First-principles data

r2SCAN+U run on Rb2FeSbF6 (I4/mmm) finished: EFG tensor eigenvalue Vzz for Rb = 1.16 ×10²¹ V/m², ηQ(Rb) = 0.02, absolute value of eQV_zz/h at the rubidium nucleus = 3.74 MHz, highest ν_NQR(Rb) = 1.87 MHz, EFG tensor eigenvalue Vzz for Fe = 13.1 ×10²¹ V/m², ηQ(Fe) = 0.00
r2SCAN meta-GGA run on La2PtAuAl6 (P4mm, #99) finished: interband part of Im ε(ω) at a photon energy of 3 eV = 15, interband part of Im ε(ω) at a photon energy of 5 eV = 8.6
r2SCAN meta-GGA run on SrCrCoPdP3 (P2_1/m, #11) finished: mass density = 5.45 g/cm³, cohesion energy = 4.10 eV/atom, total density of states (TDOS) at EF = 0.288 per eV per atom
r2SCAN meta-GGA run on Li2HfTiIr2Ge2 (P-4m2, #115) finished: cell volume per atom = 14.4 Å^3/atom
r2SCAN meta-GGA run on Sr3(BO3)2 (R-3c, #167), 300 K finished: median speed of heat-carrying phonons = 2.0 km/s
r2SCAN meta-GGA run on ZrCuP (P-6m2) finished: ωp = 2.01 eV, rms Fermi velocity ⟨v_F²⟩^(1/2) = 4.63 ×10⁵ m/s, resistivity–mean free path product (ρλ) = 60.9 ×10⁻¹⁶ Ω m², smallest intraband plasma frequency = 1.99 eV, maximum plasma frequency = 2.03 eV, resistivity–mean free path product along the best axis = 59.6 ×10⁻¹⁶ Ω m²
optB86b-vdW run on MnS2 (R-3m, #166) finished: net magnetization = 0.93 μ_B/atom
r2SCAN meta-GGA run on Ti2Mn3Ge (P63/mmc) finished: cell volume per atom = 14.2 Å^3/atom
MACE-MPA-0 (machine-learned potential) run on RuCo2Ni2 (R-3m), +1.6% biaxial strain in the (0001) plane, other dimensions held (remark: without LO-TO splitting) finished: highest optical phonon frequency at Γ = 233 cm⁻¹
r2SCAN meta-GGA run on Ba3In9Bi2 (Immm, #71) finished: unscreened free-electron (Drude) plasma energy = 3.95 eV, smallest eigenvalue of the unscreened plasma frequency tensor = 2.93 eV, lowest bulk plasmon energy = 10.44 eV, plasmonic quality factor −ε1/ε2 at 633 nm = 0.25, αs (opaque sample) = 36 %, daylight transmittance of a 10 nm film = 22 %
DFT (PBEsol) run on CaMgS2 (Pmmn) finished: direction-averaged optical dielectric constant = 5.309, static refractive index n(0) averaged over directions = 2.304
r2SCAN meta-GGA run on BaPt2Zn2 (I4/mmm) finished: ΔEf = -0.71 eV/atom